* monoclinic AuCd2Na3O6 [C2/m, No. 12]: r2SCAN effective mass of electrons at an angle of 6° to [101] 1.0 m₀, b-axis electron effective mass 3.1 m₀, effective mass of electrons at an angle of 6° to [10−1] 5.4 m₀
* trigonal Bi2Na2RbFr3 [P3m1, No. 156]: r2SCAN+rVV10 electron eff. mass (ab plane) 0.091 m₀, electron mass parallel to the c-axis 0.13 m₀
* monoclinic barium metatantalate [C2/m, No. 12]: r2SCAN b-axis electron effective mass 0.59 m₀, electron eff. mass (2° off the (100) normal) 1.7 m₀, effective mass of electrons at an angle of 2° to the crystallographic c axis 7.0 m₀
* rhombohedral YLiSeS [R3m, No. 160]: r2SCAN electron eff. mass (ab plane) 0.45 m₀, electron mass parallel to the c-axis 0.57 m₀
* orthorhombic Mn2BiLaO6 [Pmc2_1, No. 26]: r2SCAN+U electron effective mass along a 0.47 m₀, b-axis electron effective mass 3.2 m₀, electron mass parallel to the c-axis 3.2 m₀
* tetragonal Li6Po2Se [I4/mmm, No. 139]: r2SCAN electron eff. mass (ab plane) 0.39 m₀, electron mass parallel to the c-axis 0.38 m₀
* monoclinic barium hafnium sulfide [C2/m, No. 12]: r2SCAN+rVV10 electron effective mass at 7° from c* 0.22 m₀, b-axis electron effective mass 0.36 m₀, effective mass of electrons at an angle of 7° to the crystallographic a axis 0.68 m₀
* Ir2Cd3H12 [P1]: r2SCAN electron effective mass at 30° from the normal to the ac plane 0.34 m₀, effective mass of electrons at an angle of 6° to [011] 1.6 m₀, effective mass of electrons at an angle of 16° to the crystallographic a axis 4.8 m₀